[DFT (LDA)] GaAlBSb3 (space group No. 44): unit-cell volume (12 atoms) = 293.7 Å³
[r²SCAN+rVV10] Ba2CuO2Br (space group No. 166): unit-cell volume (hexagonal axes) = 462.1 Å³, number of formula units Z = 3
[DFT-PBEsol] MgZnSSe (space group No. 186): unit-cell volume = 180.1 Å³, number of formula units Z = 2
[r²SCAN+rVV10] Cs2SeI4 (space group No. 139): unit-cell volume = 642.7 Å³, number of atoms in the cell = 14
[DFT-r2SCAN] NaZnP (space group P4/nmm): unit-cell volume = 111.5 Å³, number of formula units Z = 2
[DFT-r2SCAN] strontium lanthanum oxide (Sr3La2O6) (space group No. 139): unit-cell volume (22 atoms) = 424.8 Å³, volume per atom = 19.31 Å³
[MACE-MPA-0 (machine-learned potential)] NaCl-type BaO: unit-cell volume = 174.8 Å³, number of atoms in the cell = 8
[r²SCAN+D3(BJ)] Ta2MoS5Se (space group No. 8): unit-cell volume = 346.2 Å³, number of formula units Z = 2, volume per atom = 19.23 Å³
[PBE+U] SrEu2Cd8Sn3 (space group Pnnm): unit-cell volume = 765.0 Å³, number of formula units Z = 2, volume per atom = 27.32 Å³
[r²SCAN+rVV10] aluminum antimonide (AlSb) (space group No. 216): unit-cell volume = 233.6 Å³, number of formula units Z = 4, volume per atom = 29.20 Å³
[DFT-HSE06] Zr2SiGeO8 (space group No. 119): unit-cell volume = 271.3 Å³, number of formula units Z = 2
[MACE-MPA-0 (machine-learned potential)] NaZrPO5 (space group C2/c): unit-cell volume (32 atoms) = 428.3 Å³